{"formula": "Cd1 F1 H1 O1", "sg": "P212121, orthorhombic", "xc": "r2SCAN+rVV10, averaged at 300 K", "average hole effective mass [m_0]": 3.68}